Computed values

| compound | space group | theory | result |
|---|---|---|---|
| Ag₄Zn₂Ga₅ | C2/m | GGA-PBEsol | cell volume V 358.7 Å³; number of atoms in the cell 22; volume per atom 16.30 Å³ |
| Tl3SbS3 | R3m | HSEsol | cell volume V (hexagonal axes) 576.0 Å³; number of atoms in the cell 21 |
| NaYMnBr₆ | P3̄1c | r2SCAN+U+rVV10 | cell volume V (18 atoms) 538.0 Å³ |
| A15 W | - | PET-OMAD-S (machine-learned potential) | cell volume V 127.5 Å³; number of atoms in the cell 8 |
| Rh₃NiAl₆ | Amm2 | CHGNet 0.3.0 (machine-learned potential) | cell volume V 274.4 Å³; number of formula units Z 2 |
| Ag₂Au₂SiSe₄ | I222 | r2SCAN+rVV10 | cell volume V 420.8 Å³; number of formula units Z 2 |
| RbMgCrF₆ | P312 | GGA-PBEsol | cell volume V 143.0 Å³; number of atoms in the cell 9 |
| Li₈Ti₁₂B₃₂F | R3̄m | r²SCAN | cell volume V (hexagonal axes) 1472 Å³; number of formula units Z 3 |
| SiP₂ | Pmc2₁ | r2SCAN+rVV10 | cell volume V 256.0 Å³; number of formula units Z 4 |
| Ti₂W₄Tc | I4/mmm | GGA-PBEsol | cell volume V 213.9 Å³; number of formula units Z 2; volume per atom 15.28 Å³ |
| Sc₂MgRh₄Zn | R3̄m | r²SCAN | cell volume V (hexagonal axes) 364.3 Å³; number of formula units Z 3 |
| Ba₃NiSb₂O₉ | P3̄m1 | r²SCAN | cell volume V 203.4 Å³; number of atoms in the cell 15; volume per atom 13.56 Å³ |
| Ta | Im-3m | PET-OMat-S (machine-learned potential) | cell volume V 36.50 Å³; number of atoms in the cell 2; volume per atom 18.25 Å³ |
| Sn6B3O9Br2Cl | R3 | r²SCAN | cell volume V (hexagonal axes) 1202 Å³; number of formula units Z 3 |
| TlMnCl₃ | Pnma | r2SCAN+U+rVV10 | cell volume V (20 atoms) 493.8 Å³ |
| Rb₃KIn₂Br₆ | C2/m | r2SCAN+rVV10 | cell volume V 904.6 Å³; number of formula units Z 2 |
| K₃AuO₂ | P4₂/mnm | GGA-PBE | cell volume V 282.0 Å³; number of formula units Z 2 |
| LaAuZnGa₂ | I4̄m2 | r2SCAN+D3(BJ)-ATM | cell volume V (Z = 2) 199.2 Å³ |
| PbSnP₄N₈ | Cm | r2SCAN+rVV10 | cell volume V (Z = 6) 1161 Å³ |
| Ti2N | Fd-3m | r²SCAN | cell volume V (48 atoms) 592.3 Å³; volume per atom 12.34 Å³ |
| Ag3Pb3AuSb | Pmm2 | PET-OMat-S (machine-learned potential) | cell volume V 201.4 Å³; number of atoms in the cell 8 |
| Ta₃Sb₂S₆ | P6₃/mcm | r²SCAN | cell volume V 485.5 Å³; number of formula units Z 2 |
| AlSiTe3 | P-31m | r2SCAN+rVV10 | cell volume V (10 atoms) 291.6 Å³ |
| HfV₆P₄ | P6̄m2 | r²SCAN | cell volume V (Z = 1) 147.8 Å³ |
| Mg₆Pd₂Bi | Immm | r²SCAN | cell volume V (Z = 4) 765.7 Å³; volume per atom 21.27 Å³ |
| Ti₃Pd₂PtGe₂Si | Amm2 | GGA-PBEsol | cell volume V (18 atoms) 269.7 Å³ |
| WSiO₅ | P4/n | r²SCAN | cell volume V 168.0 Å³; number of formula units Z 2; volume per atom 12.00 Å³ |
| InAlAsSb | P2₁/m | HSE | cell volume V 192.8 Å³; number of atoms in the cell 8; volume per atom 24.10 Å³ |
| Mg₃Cd₂O₅ | C2/m | PET-OMat-S (machine-learned potential) | cell volume V 226.5 Å³; number of formula units Z 2 |
| Cr₂NiO₃ | P3̄m1 | r²SCAN | cell volume V 58.44 Å³; number of atoms in the cell 6; volume per atom 9.740 Å³ |
| LiCaP | P6₃/mmc | PBEsol+D3 | cell volume V (Z = 2) 109.8 Å³; volume per atom 18.31 Å³ |
| Li2SrI4 | C2/m | GGA-PBEsol | cell volume V (14 atoms) 526.9 Å³ |